{"compound": "ZrSrSi2O7", "space_group": "C2", "method": "r2SCAN", "largest electro-optic tensor element rij [pm/V]": 3.44, "max. electro-optic FOM (n³r) [pm/V]": 19.2, "max. EO figure of merit n³r/εr (εr parallel to the field) [pm/V]": 1.39}
{"compound": "ordered Mg0.5Zn0.5F2", "space_group": "Pnc2", "method": "r2SCAN", "largest electro-optic tensor element rij [pm/V]": 0.42, "max. electro-optic FOM (n³r) [pm/V]": 1.35, "max. EO figure of merit n³r/εr (εr parallel to the field) [pm/V]": 0.21}
{"compound": "SrBa3Si8O8N8", "space_group": "P1", "method": "r2SCAN", "largest electro-optic tensor element rij [pm/V]": 1.00, "max. electro-optic FOM (n³r) [pm/V]": 6.25, "max. EO figure of merit n³r/εr (εr parallel to the field) [pm/V]": 0.56}
{"compound": "CaAlO4B", "space_group": "Ccc2", "method": "r2SCAN", "largest electro-optic tensor element rij [pm/V]": 0.87, "max. electro-optic FOM (n³r) [pm/V]": 3.71, "max. EO figure of merit n³r/εr (εr parallel to the field) [pm/V]": 0.44}
{"compound": "V3LaO9", "space_group": "C2221", "method": "r2SCAN", "largest electro-optic tensor element rij [pm/V]": 2.56, "max. electro-optic FOM (n³r) [pm/V]": 17.7, "max. EO figure of merit n³r/εr (εr parallel to the field) [pm/V]": 1.67}
{"compound": "In3PS3", "space_group": "Pmn21", "method": "r2SCAN and r2SCAN+rVV10", "largest electro-optic tensor element rij [pm/V]": 7.96, "max. electro-optic FOM (n³r) [pm/V]": 127, "max. EO figure of merit n³r/εr (εr parallel to the field) [pm/V]": 8.63}
{"compound": "CuYTe2", "space_group": "P3m1", "method": "r2SCAN and r2SCAN+rVV10", "largest electro-optic tensor element rij [pm/V]": 3.47, "max. electro-optic FOM (n³r) [pm/V]": 123, "max. EO figure of merit n³r/εr (εr parallel to the field) [pm/V]": 7.13}
{"compound": "GeI2", "space_group": "P63mc", "method": "r2SCAN and r2SCAN+rVV10", "largest electro-optic tensor element rij [pm/V]": 1.34, "max. electro-optic FOM (n³r) [pm/V]": 22.4, "max. EO figure of merit n³r/εr (εr parallel to the field) [pm/V]": 1.76}
{"compound": "Hf3GeO8", "space_group": "P-43m", "method": "r2SCAN", "largest electro-optic tensor element rij [pm/V]": 1.74, "max. electro-optic FOM (n³r) [pm/V]": 17.1, "max. EO figure of merit n³r/εr (εr parallel to the field) [pm/V]": 0.87, "index of refraction": 2.14}
{"compound": "BaSi4O9", "space_group": "P-6c2", "method": "r2SCAN", "largest electro-optic tensor element rij [pm/V]": 1.10, "max. electro-optic FOM (n³r) [pm/V]": 5.12, "max. EO figure of merit n³r/εr (εr parallel to the field) [pm/V]": 0.67}
{"compound": "CsSiB3O7", "space_group": "Pna21", "method": "r2SCAN", "largest electro-optic tensor element rij [pm/V]": 1.03, "max. electro-optic FOM (n³r) [pm/V]": 4.05, "max. EO figure of merit n³r/εr (εr parallel to the field) [pm/V]": 0.78}
{"compound": "Cu2GaAlSe4", "space_group": "I-4", "method": "r2SCAN", "largest electro-optic tensor element rij [pm/V]": 2.58, "max. electro-optic FOM (n³r) [pm/V]": 59.7, "max. EO figure of merit n³r/εr (εr parallel to the field) [pm/V]": 5.84}